First-principles data

formula & space group & system & theory & remark & result \\
\hline
LaRu2Ge & Cmcm & - & GGA-PBEsol & - & near-Fermi-level density of states (DOS, window half-width ≈ 0.2 eV) 0.690 states/eV per atom \\
(010)-oriented HfZr$_{4}$CN$_{4}$ surface & Imm2 & 6.8 Å thick film & HSE03 & doubtful & near-Fermi-level density of states (DOS, window half-width ≈ 0.2 eV) 0.194 states/eV per atom \\
Ba$_{2}$AuIn$_{3}$ & Cm & -3% isotropic strain within the (001) plane & r²SCAN & - & near-Fermi-level density of states (DOS, window half-width ≈ 0.2 eV) 0.627 states/eV per atom; elastic strain energy 13.09 meV/atom; average in-plane normal stress (+ tensile, − compressive) -2.348 GPa \\
LiO (dilithium peroxide) & F$\bar{4}$3m & - & GGA-PBEsol & - & near-Fermi-level density of states (DOS, window half-width ≈ 0.2 eV) 1.855 states/eV per atom; Fermi-surface average of v$_{F}$ 1.670 10⁵ m/s; relative total energy (P63/mmc phase taken as zero) 748.8 meV/atom \\
UAuCu4 & F-43m & +1.6% uniaxial strain along [001] & HSE & not the ground state & near-Fermi-level density of states (DOS, window half-width ≈ 0.2 eV) 0.509 states/eV per atom; spin polarization near the Fermi level 9.37 %; largest on-site spin moment 1.926 μ_B \\
Sc$_{2}$TiPt$_{3}$ & Immm & - & HSE & - & near-Fermi-level density of states (DOS, window half-width ≈ 0.2 eV) 0.337 states/eV per atom \\
Ti3Pt & Pm-3n & +4.5% shear strain between [001] and [110] & BLYP & - & near-Fermi-level density of states (DOS, window half-width ≈ 0.2 eV) 1.359 states/eV per atom; elastic strain energy 3.995 meV/atom; τ 1.886 GPa \\
(10$\bar{1}$1)-oriented La$_{6}$Al$_{7}$ surface & R$\bar{3}$m & 5.0 Å thick film & r²SCAN & - & near-Fermi-level density of states (DOS, window half-width ≈ 0.2 eV) 0.787 states/eV per atom \\
rhombohedral Bi & R-3m & -1% biaxial strain in the (10-10) plane & WC & - & near-Fermi-level density of states (DOS, window half-width ≈ 0.2 eV) 0.120 states/eV per atom; elastic strain energy 1.422 meV/atom; average in-plane normal stress (+ tensile, − compressive) -0.582 GPa \\
ZnY$_{2}$Pd$_{3}$ & P4/mmm & - & LAK & doubtful: the k-mesh, or the interpolation on it, may be too coarse & near-Fermi-level density of states (DOS, window half-width ≈ 0.2 eV) 0.454 states/eV per atom \\
Ca$_{3}$Zn$_{3}$Cd & Imm2 & - & WC & - & near-Fermi-level density of states (DOS, window half-width ≈ 0.2 eV) 0.725 states/eV per atom \\
TiNb3C4 & Pm-3m & on the lattice of Nb3CrC4 & GGA-PBEsol & - & near-Fermi-level density of states (DOS, window half-width ≈ 0.2 eV) 0.321 states/eV per atom \\
V$_{2}$MoS$_{5}$Te & P3m1 & - & r²SCAN+D3(BJ) & - & near-Fermi-level density of states (DOS, window half-width ≈ 0.2 eV) 0.256 states/eV per atom; spin polarization near the Fermi level -66.92 %; largest on-site spin moment 0.926 μ_B \\
LaLu$_{2}$Cu & P4mm & - & HSE & - & near-Fermi-level density of states (DOS, window half-width ≈ 0.2 eV) 1.104 states/eV per atom; Fermi-surface average of v$_{F}$ 2.701 10⁵ m/s \\
PdAu$_{4}$Ag$_{3}$ & I4/mmm & +2.4% isotropic strain within the (001) plane & r²SCAN+D3(BJ)+SOC & - & near-Fermi-level density of states (DOS, window half-width ≈ 0.2 eV) 0.280 states/eV per atom; elastic strain energy 5.027 meV/atom; average in-plane normal stress (+ tensile, − compressive) 1.784 GPa \\
Co$_{2}$HfGa & P4/mmm & +3% (001) biaxial strain, out-of-plane dimension fixed & r²SCAN-L & - & near-Fermi-level density of states (DOS, window half-width ≈ 0.2 eV) 0.885 states/eV per atom; Fermi-surface average of v$_{F}$ 2.487 10⁵ m/s; elastic strain energy 25.18 meV/atom; average in-plane normal stress (+ tensile, − compressive) 10.16 GPa \\